Simulation summary

Cr(110) on a BeS(110) substrate / r2SCAN+rVV10 / minimum atom–atom distance between film and substrate 2.31 Å / interface dipole (ID) 0.593 eV